DFT results

Task: estimate the HSE06 result for a Cu-on-Au substitution in Au₃Ag₃Al₂ (P-62m) (substituted fraction x = 1/9).
Answer: density of states within about 0.4 eV of the Fermi level 0.183 states/eV per atom

Task: estimate the r2SCAN+rVV10 result for neutral antisite Mn on the Fe sublattice in Mn₂FeAl (F-43m) (supercell of 32 atoms).
Answer: density of states within about 0.4 eV of the Fermi level 0.824 states/eV per atom and spin polarisation near the Fermi level -49.42 %

Q: What does vdW-DF2 give for Nb₂Zr₂Se₇Te (Pm)?
A: The density of states within about 0.4 eV of the Fermi level is 0.512 states/eV per atom.

Task: estimate the r2SCAN result for Sc substituting for Ta in TaNb4 (I4/m) (1 in 5).
Answer: density of states within about 0.4 eV of the Fermi level 1.338 states/eV per atom

Q: What does r2SCAN give for Mn2Fe2PtNi3 (C2/m)?
A: The density of states within about 0.4 eV of the Fermi level is 0.624 states/eV per atom and the largest spin moment on one atom is 3.807 μB.

Q: What does r2SCAN give for Ba3SrMn2O6 (C2)?
A: The density of states within about 0.4 eV of the Fermi level is 0.113 states/eV per atom, the spin polarisation near the Fermi level is 0.81 % and the largest spin moment on one atom is 3.492 μB.

Task: estimate the HSEsol result for a Hg-on-Au substitution in AuAg₃ (I4/mmm) (substituted fraction x = 1/8).
Answer: density of states within about 0.4 eV of the Fermi level 0.229 states/eV per atom

Q: What does r2SCAN give for the neutral O interstitial in Ca₂N (R-3m) (supercell of 36 atoms)?
A: The density of states within about 0.4 eV of the Fermi level is 0.250 states/eV per atom.

Q: What does PBEsol give for CsCl-type RhAl?
A: The density of states within about 0.4 eV of the Fermi level is 0.339 states/eV per atom.

Task: estimate the PBEsol result for Ta2W2Ru (Fmmm).
Answer: density of states within about 0.4 eV of the Fermi level 0.702 states/eV per atom

Task: estimate the PBEsol result for a Hf-on-Sc substitution in ScAg₃Al₂ (P6₃/mmc) (substituted fraction x = 1/6).
Answer: density of states within about 0.4 eV of the Fermi level 0.429 states/eV per atom

Q: What does vdW-DF3-opt2 give for a neutral Sn vacancy (site 4 of 4) in Sn5Ge7 (P2) (24-atom cell)?
A: The density of states within about 0.4 eV of the Fermi level is 0.283 states/eV per atom.